First-principles data

Cu3Ag [I4/mmm], on the lattice of Cu3In by r2SCAN meta-GGA → lowest q = 0 optical phonon frequency ν_opt (minus sign if imaginary) 101.9 1/cm, 300 K lattice-scattering resistivity in the basal plane 2.837 μΩ cm, c-axis resistivity due to electron-phonon scattering at 300 K 2.748 μΩ cm, λ_ep 0.196, electronic mean free path ℓ at 300 K 27.92 nm
AgPd₂W [P4/mmm] by GGA-PBEsol → lowest q = 0 optical phonon frequency ν_opt (minus sign if imaginary) 92.43 1/cm, 300 K lattice-scattering resistivity in the basal plane 8.593 μΩ cm, c-axis resistivity due to electron-phonon scattering at 300 K 11.04 μΩ cm, λ_ep 0.307, electronic mean free path ℓ at 300 K 13.51 nm
Na₂Cs₄PAs [P6̄m2] by PET-MAD-S 1.6 (machine-learned potential) → lowest q = 0 optical phonon frequency ν_opt (minus sign if imaginary) 36.99 1/cm
NbFe2In [Fm-3m], +2% biaxial strain in the (110) plane by GGA-PBEsol → lowest q = 0 optical phonon frequency ν_opt (minus sign if imaginary) 172.6 1/cm
Ga₂Cr₅C₃ [R3̄m] by PET-OMat-S (machine-learned potential) → lowest q = 0 optical phonon frequency ν_opt (minus sign if imaginary) 81.99 1/cm
InSc₂Al [P4/mmm] by GGA-PBEsol (remark: doubtful: differences from other cells or methods may come from unequal k-meshes, smearings or other settings) → lowest q = 0 optical phonon frequency ν_opt (minus sign if imaginary) 130.4 1/cm
LaBr₂ [R3m], (0001) in-plane biaxial strain of +2.4% by HSE06+D3(BJ) → lowest q = 0 optical phonon frequency ν_opt (minus sign if imaginary) -105.1 1/cm
Pb₅SnPt₆ [R32], (0001) in-plane biaxial strain of -2.25% by HSE06 hybrid DFT → lowest q = 0 optical phonon frequency ν_opt (minus sign if imaginary) 51.66 1/cm